Computed values

* orthorhombic TiB(101) covered by cubic RuAl(100), lattice match 4: r2SCAN+rVV10 work of separation 6.63 J/m², shortest distance across 2.31 Å, contact potential 1.02 eV